First-principles data

r²SCAN with spin–orbit coupling predicts that CoNi14Ir in Amm2 has a magnetic polarization J (spin only) of 0.87 T.

r²SCAN with spin–orbit coupling gives Ni5Rh2Cu2 in C2/m a magnetic polarization J (spin only) of 0.63 T.

r²SCAN with spin–orbit coupling predicts that Ni2PtCu in I-4m2 has a magnetic polarization J (spin only) of 0.44 T.

r²SCAN with spin–orbit coupling gives MnNi12Cu3 in P4/mmm a magnetic polarization J (spin only) of 0.73 T.

r²SCAN with spin–orbit coupling predicts that Co3Ni4Pt4 in Immm has a magnetic polarization J (spin only) of 0.92 T.

r²SCAN with spin–orbit coupling gives CrV3S6 in P6322 a magnetic polarization J (spin only) of 0.21 T.

r²SCAN with spin–orbit coupling gives Mn5Sn7 in I4mm a magnetic polarization J (spin only) of 0.51 T.

r²SCAN with spin–orbit coupling gives Li2CrTiS4 in P2/m a magnetic polarization J (spin only) of 0.18 T.

r²SCAN with spin–orbit coupling gives IrPd2Pt in P4mm a magnetic polarization J (spin only) of 0.25 T.

r²SCAN with spin–orbit coupling predicts that C20H16MnN6O10 in P-1 has a magnetic polarization J (spin only) of 0.12 T.

r²SCAN with spin–orbit coupling gives MnPdCu6 in P-6m2 a magnetic polarization J (spin only) of 0.50 T.

r²SCAN with spin–orbit coupling gives VFe2Pd9 in P4/mmm a magnetic polarization J (spin only) of 0.71 T.